formula & symmetry & case & functional & remark & result & measured \\
\hline
lanthanum cobalt oxide (La3CoO6) & Cmc2_1, orthorhombic & (110) surface, top layer O, then La, O and Co & r2SCAN+U & - & sphere-integrated magnetic moment of the topmost cobalt atoms 2.79 Bohr magnetons & - \\
Hg2Zn6S7Se & P3m1, trigonal & - & MACE-MPA-0 (machine-learned potential) & - & lowest zone-center optical phonon frequency (negative if imaginary) 20.05 cm^-1 & - \\
InS & Pnnm & temperature: 600, bands: hse06, carriers: electrons, doping: 19 & phonons at Γ and the response to a field (r2SCAN) & - & DC dielectric constant specified in the AMSET settings 13.7; effective phonon energy for polar optical scattering 32 meV & - \\
gallium aluminum antimonide (Ga4AlSb5) & Imm2, orthorhombic & - & HSE06 & - & calculated bandgap 1.11 eV & Al0.2Ga0.8Sb (alloy, F-43m): band gap 0.94 eV (300 K, cast ingot, p-type 8.6e17 to 2.8e18 cm-3, optical) \\
TiRh4Zn2Si & P4/mmm & - & r²SCAN & - & enthalpy of formation -0.80 eV per atom & - \\
CsKHgF6 & P3m1 & - & r²SCAN & - & cell volume per atom 17.8 Å³ per atom & - \\
amorphous Fe78Si13B9 & - & - & r²SCAN & a learned potential made the glass & vibrational specific heat (harmonic, T = 500 K) 0.491 J/(g K); vibrational specific heat (harmonic, T = 600 K) 0.498 J/(g K) & - \\
Y3Ga5O12 garnet & - & V_{Ga} defect, site 24d at 0.38 0 0.25 & r2SCAN with HSE06 band edges & - & full width at half maximum of the emission band at 300 K for electron capture at charge -2 0.67 eV & - \\
FeCo2AlC & P4/mmm & - & r²SCAN & - & Fe 3d projected DOS at the Fermi level (states/eV per Fe atom) 0.38; Co 3d projected DOS at the Fermi level (states/eV per Co atom) 0.50; Al 3p projected DOS at the Fermi level (states/eV per Al atom) 0.080; C 2p projected DOS at the Fermi level (states/eV per C atom) 0.088 & - \\
uranium americium oxide (U2Am3O10) & C2/m, monoclinic & - & r2SCAN+U & - & nearest-neighbour U–O distance 2.20 Å; nearest-neighbour Am–O distance 2.35 Å & - \\
BaCoIrO6 & P312 & - & r2SCAN+U & - & E_hull 40 meV/atom; D_calc 6.36 g cm⁻³ & - \\
lanthanum palladium germanide (LaPdGe2) & Cmcm, orthorhombic & - & r²SCAN & - & Drude plasma energy 4.4 eV; ⟨v_F²⟩^(1/2) 0.68 ×10⁶ m/s; density of states at the Fermi level for both spins 0.34 per eV per atom; electron-phonon coupling strength 0.49; transport EPC parameter 0.48; phonon energy ħω where cumulative λ_tr(ω) reaches λ_tr/2 11 meV & - \\
CeO2(111) [Fm-3m]/InGaO3(0001) [P6_3/mmc] interface & - & - & r2SCAN+rVV10 & - & W_sep 1.28 J m⁻²; shortest interatomic distance across the interface 1.87 Å; interface dipole barrier -0.43 eV & - \\
K2CaSnGeS4 & Cm, monoclinic & - & RS-DDH+SOC & - & calculated bandgap 1.67 eV & - \\
yttrium scandium arsenide (Y3ScAs4) & Cmmm, orthorhombic & - & r²SCAN & - & V_zz at the Sc nucleus -0.09 ×10²¹ V/m²; EFG asymmetry parameter η at the Sc site 0.08; abs(C_Q) for Sc 0.484 MHz; max. NQR freq. (Sc) 0.104 MHz & - \\
Al11S16 & P-4m2 & - & r²SCAN & - & bare plasma frequency ω_pl 2.23 eV; RMS Fermi velocity 5.62 ×10⁵ m/s; product of resistivity and mean free path 56.1 ×10⁻¹⁶ Ω m²; lowest plasma frequency ω_p 2.03 eV; ω_p,max 2.32 eV; figure of merit ρλ along the optimal transport axis 51.8 ×10⁻¹⁶ Ω m² & - \\
Pr6N3S4Br & Pnma, orthorhombic & - & r²SCAN & - & energy separation ΔE to the next valence band 0.00 eV & - \\
(111) Ag2CdSnSe3S surface & Cm, monoclinic & top layer Se, then Sn and, on the other side, top layer Ag, then Se & r2SCAN+rVV10 & - & average surface formation energy 0.49 J m⁻²; mean direction-averaged surface stress (tensile positive) 0.3 N/m & - \\
YbYS3 & Cmcm & - & r²SCAN & - & mean Bader effective charge Q_B of Yb 1.84 e; mean Bader effective charge Q_B of Y 2.04 e; mean Bader effective charge Q_B of S -1.29 e & - \\
Ba-Ir-Zn compound BaIrZn2 & Cmcm, orthorhombic & - & r²SCAN & - & enthalpy of formation -0.33 eV per atom & - \\
copper palladium oxide (CuPdO3) & Cmmm, orthorhombic & - & r2SCAN+U & - & mean Bader effective charge Q_B of Cu 1.21 e; mean Bader effective charge Q_B of Pd 1.51 e; mean Bader effective charge Q_B of O -0.91 e & - \\
Ca-Y-Pd-In compound CaYPd2In4 & Amm2, orthorhombic & - & r²SCAN & - & cell volume per atom 22.4 Å³ per atom & - \\
Fe-Ga compound Fe7Ga & I4/mmm, tetragonal & - & r²SCAN & - & σ_abs/V for a small spherical nanoparticle in water at λ = 400–700 nm 16 μm²/μm³; σ_abs/V for a small spherical nanoparticle in water at λ = 700–1350 nm 5.1 μm²/μm³ & - \\
K-Ni-Cu-Sn compound K2Ni4CuSn3 & I4/mmm, tetragonal & - & r2SCAN+rVV10 & - & cell volume per atom 22.7 Å³ per atom & - \\
cesium cadmium telluride (Cs2Cd3Te4) & Ibam, orthorhombic & - & r2SCAN+rVV10 & - & ∂E_g/∂p 59.4 meV/GPa; calculated derivative of the band gap with respect to ln V -1.20 eV; calculated volume deformation potential of the minimum direct band gap -1.20 eV; bulk modulus (K) 20.2 GPa & - \\
sodium yttrium uranium sulfide (Na3Y3US8) & R-3m, rhombohedral & - & r²SCAN & - & per-atom electron population of the occupied Y(4d) states 1.7; per-atom electron population of the occupied U(6d) states 2.4; per-atom electron population of the occupied U(5f) states 2.9; occupied U 5f band centre relative to the VBM -0.73 eV; per-atom electron population of the occupied S(3p) states 4.8; occupied S 3p band centre relative to the VBM -2.82 eV & - \\
Li4PtSiO6 & C2, monoclinic & - & r²SCAN & - & Bader volume averaged over Li sites 2.9 Å^3; Bader volume averaged over Pt sites 12.4 Å^3; Bader volume averaged over Si sites 2.6 Å^3; Bader volume averaged over O sites 12.4 Å^3 & - \\
potassium lithium cadmium oxide (KLiCd3O4) & Cm, monoclinic & - & r²SCAN & - & mean Bader effective charge Q_B of K 0.82 e; mean Bader effective charge Q_B of Li 0.89 e; mean Bader effective charge Q_B of Cd 1.15 e; mean Bader effective charge Q_B of O -1.29 e & - \\
PbFe3O(PO4)3 & P2_1/m, monoclinic & - & r2SCAN+U & - & ∂E_g/∂p 0.5 meV/GPa; calculated derivative of the band gap with respect to ln V -0.04 eV; d ln M/d ln V 0.05; bulk modulus (K) 85.4 GPa & - \\
strontium indium molybdenum oxide (Sr2InMoO6) & P2_1/c, monoclinic & - & r2SCAN+U and HSE06 & - & electronic contribution to the dielectric constant 4.44; lattice contribution to the static dielectric constant 18.1; refractive index 2.11; double refraction 0.014; R (below E_g) 0.127; optical polarizability 16.9 Å³ per formula unit & - \\
Y-Rh-Sn compound Y5Rh4Sn & P4/mmm, tetragonal & - & r²SCAN & - & elastic modulus c11 158 GPa; elastic modulus c12 69.6 GPa; elastic modulus c13 66.4 GPa; elastic modulus c33 151 GPa; elastic modulus c44 33.5 GPa; elastic modulus c66 28.0 GPa & - \\
zinc chromium nitride (ZnCrN2) & Pna2_1, orthorhombic & at 600 K & r²SCAN & - & median MFP of heat-carrying phonons 97 nm; median group velocity of heat-carrying phonons 3.3 km/s; τ_median of heat-conducting phonons 24 ps & - \\